| Compound | Space group | Theory | V/N [Å³ per atom] |
|---|---|---|---|
| TiNbPd2 | P4/mmm | r²SCAN | 15.8 |
| C$_{12}$H$_{12}$BrNO$_5$ | P2$_1$ | r2SCAN+rVV10 | 10.0 |
| V$_3$Co$_6$Zn$_2$Ga | Immm | PET-OMat-S (machine-learned potential) | 11.8 |
| ordered TaW$_{0.5}$Mo$_{0.5}$ | Fm$\bar{3}$m | r²SCAN | 16.7 |
| HfZrCoAs | P21/m | PET-OMat-S (machine-learned potential) | 17.5 |
| CsY$_{16}$Ni$_{14}$Bi$_{14}$Te$_4$ | Pm | r2SCAN+rVV10 | 25.2 |
| K3AlF6 | Fm-3m | r2SCAN+rVV10 | 15.3 |
| Ce(CN$_2$)Br | P2$_1$/m | r²SCAN | 16.6 |